Crystal	Space group	System	Method	E<sub>ads</sub>(H) on an anion [eV]
orthorhombic MgMo<sub>2</sub>O<sub>5</sub>	Cmcm	(1 1 0) facet	r2SCAN+U	-0.46
Sr2NiMoO6	I4/m	(101) surface	r2SCAN+U	-0.72